Simulation summary

We ran r²SCAN+rVV10 and r²SCAN on ErSeI in Pmmn and found that its strongest infrared line is 165 cm-1, its strongest infrared line's intensity is 268 km/mol, its total infrared intensity is 536 km/mol and its highest polar longitudinal frequency is 228 cm-1.